DFT results

compound	space group	functional	result
hexagonal Laves phase zirconium dialuminide	-	EAM (force field)	unit cell volume 222.9 Å³; number of atoms in the cell 12
ZrSi2	P6222	mBEEF	unit cell volume (Z = 3) 147.2 Å³
Gd(SeO$_3$)Cl	Pnma, no. 62	DFT-r2SCAN	unit cell volume (Z = 4) 460.6 Å³
Mg2HfAsO6	R3	rMS-RPBEl	unit cell volume (hexagonal axes) 337.1 Å³; number of atoms in the cell 30
Ta3AsSe	I4mm	r2SCAN+rVV10	unit cell volume 182.9 Å³; number of formula units Z 2
CuCd2InSe4	I-42m	DFT-r2SCAN	unit cell volume (16 atoms) 426.2 Å³; volume per atom 26.64 Å³
MnRhBe$_2$	Fm$\bar{3}$m, no. 225	DFT-r2SCAN	unit cell volume 168.8 Å³; number of atoms in the cell 16
zinc-blende SiGe	F-43m	DFT-PBEsol	unit cell volume (8 atoms) 169.9 Å³; volume per atom 21.24 Å³
MgZrAg	P4/nmm, no. 129	DFT-r2SCAN	unit cell volume 122.3 Å³; number of formula units Z 2
Sr$_2$Zn$_2$Al	Immm, no. 71	MS-B86bl	unit cell volume 270.4 Å³; number of atoms in the cell 10; volume per atom 27.04 Å³
Ru$_6$CoAg	Pm$\bar{3}$, no. 200	MACE-MPA-0 (machine-learned potential)	unit cell volume 114.0 Å³; number of formula units Z 1; volume per atom 14.25 Å³
ScGaN$_2$	R$\bar{3}$m, no. 166	MACE-MPA-0+D3(BJ) (machine-learned potential)	unit cell volume (hexagonal axes) 123.2 Å³; number of formula units Z 3
Pb3HfTi2O9	Pm	DFT-r2SCAN	unit cell volume 198.2 Å³; number of atoms in the cell 15
Ba2NiWO6	Fm-3m	DFT-r2SCAN	unit cell volume (40 atoms) 527.0 Å³; volume per atom 13.17 Å³
Pb$_3$BiV$_3$O$_{12}$	Cc, no. 9	MS2	unit cell volume (76 atoms) 1247 Å³; volume per atom 16.41 Å³
Ti2N	P-31m	DFT-PBEsol	unit cell volume (Z = 3) 107.2 Å³
AlTe	C2/m	rVV10	unit cell volume 768.8 Å³; number of formula units Z 12
Dy3Co2PtIn3	P-62m	DFT-PBE	unit cell volume (Z = 1) 187.7 Å³
NbNiSi$_2$	Pmm2, no. 25	PET-OMat-S (machine-learned potential)	unit cell volume 225.5 Å³; number of atoms in the cell 16
Ga$_3$AlSe$_3$S	P3m1, no. 156	PBEsol+D3(BJ)	unit cell volume 361.0 Å³; number of formula units Z 2
Rb2Li2SeTe	P4mm	DFT-r2SCAN	unit cell volume 177.2 Å³; number of formula units Z 1; volume per atom 29.53 Å³
NaMgAlF$_6$	Cm, no. 8	DFT-r2SCAN	unit cell volume 206.5 Å³; number of formula units Z 2; volume per atom 11.47 Å³
Hf$_2$TiNi$_2$Pd$_2$As$_4$	Pm, no. 6	DFT-r2SCAN	unit cell volume 182.3 Å³; number of formula units Z 1; volume per atom 16.57 Å³
MgTiPd$_2$	Immm, no. 71	EAM (force field)	unit cell volume 137.3 Å³; number of atoms in the cell 8; volume per atom 17.16 Å³